Crystal; Space group; Method; Interband contribution to ε2 at 3 eV; Interband contribution to ε2 at 5 eV
CaLa2Sb2; P4/mbm; r2SCAN+rVV10; 12; 8.8
Ti₅Rh₄Ir; #123; r2SCAN meta-GGA; 22; 13